Calculated properties

RbGe3As3 (space group Pnma), interstitial H, in the growth that favours it most
functional: r²SCAN+rVV10 with HSE06 band edges
remark: further charges may be stable
formation energy in the +1 charge state with the Fermi level at the valence band maximum: 0.53 eV
formation energy in the 0 charge state with the Fermi level at the valence band maximum: 1.47 eV
formation energy in the -1 charge state with the Fermi level at the valence band maximum: 2.30 eV